Calculated properties

Fe2CoPdN (space group P4/mmm) | DFT (r2SCAN) | unscreened plasma energy of free electrons: 3.35 eV | least unscreened plasma energy over polarisations: 3.21 eV | sunlight absorbed by an opaque piece: 47 % | daylight through a 10 nm film: 25 % | width of hyperbolic range: 0.00 eV | mean interband ε2 from 800 to 2500 nm: 26
CsK2Mn3(P2O7)2Cl (space group P2/c) | r²SCAN+U shifted to the HSE06 gap | onset of direct absorption at 1 per μm: 6.18 eV | computed onset above band gap: 1.06 eV | onset of direct absorption at 10 per μm: 7.08 eV | direct absorption at 589 nm: 0.00 per μm | efficiency of an ideal solar cell 0.5 μm thick by direct absorption: 0.0 %
ordered W0.5Mo0.5Rh2 (space group C2/m) | DFT (r2SCAN) | plasma frequency: 6.15 eV | rms Fermi velocity: 4.44 ×10⁵ m/s | resistivity times mean free path: 6.75 ×10⁻¹⁶ Ω m² | lowest plasma frequency: 4.46 eV | highest plasma frequency: 7.63 eV | resistivity times mean free path along best axis: 4.68 ×10⁻¹⁶ Ω m²
NiMnPdS4 (space group Imma) | r²SCAN + spin-orbit coupling | orbital moments (spins along a, Pd): -0.001 μB
CsTbS2 (space group R-3m), temp. 600 K | r²SCAN+rVV10 | frequency below which heat is carried in 100 nm grains (50%): 56 cm-1 | frequency below which heat is carried in 100 nm grains (90%): 114 cm-1
BCN (space group Pm) | r²SCAN+rVV10 | barrier to sliding: 1.21 meV/Å²
NbVO4 (space group I4_1md), O 1s | hybrid DFT (HSE06) | binding energy from the valence band top: 527.92 eV
Ca3MoO6 (space group C2/m), positive charge carriers (holes) | r²SCAN + spin-orbit coupling (remark: The holes are so heavy that they may hop rather than move in bands, which the calculation assumes) | highest power factor over relaxation time (300 K): 19 ×10¹⁰ W/(m K² s) | highest power factor over relaxation time (600 K): 23 ×10¹⁰ W/(m K² s) | highest power factor over relaxation time (900 K): 25 ×10¹⁰ W/(m K² s)
ZrSi2 (010) [Cmcm]/CdS (100) [F-43m] interface | r²SCAN+rVV10 (remark: this method failed a lab check: work of separation) | work of separation: 1.79 J/m²
2D heterostructure PtSSe/WSe2 | r²SCAN+rVV10 with HSE06 band edges | electron barrier from the lower sheet into the upper: -0.336 eV
GaP (110) [F-43m] with a Sb2Se3 (101) [Pnma] overlayer, fit 2 | r²SCAN+rVV10 with HSE06 band edges | valence offset (film less substrate): -0.469 eV | conduction offset (film less substrate): -1.34 eV
ZnNiCr4Te8 (311) (space group F-43m) | DFT (r2SCAN) | surface energy: 0.59 J/m2
Li2PdSn (110) (space group F-43m) | DFT (r2SCAN) | work function: 3.96 eV
monolayer GaTe on Pd(110) | r²SCAN+rVV10 with HSE06 band edges (remark: this method failed a lab check: a barrier's change between two contacts, against spectra) | electron barrier: 0.970 eV | hole barrier: 1.15 eV
Ta3WRu2 (space group Imma) | DFT (r2SCAN) | elastic constant (C11): 415 GPa | elastic constant (C12): 197 GPa | elastic constant (C13): 205 GPa | elastic constant (C22): 409 GPa | elastic constant (C23): 195 GPa | elastic constant (C33): 413 GPa
beta1-trinickel silicide, under +6.75% shear between [110] and [001] | DFT (r2SCAN) | lowest optical phonon at the zone centre (negative if imaginary): 192.2 cm⁻¹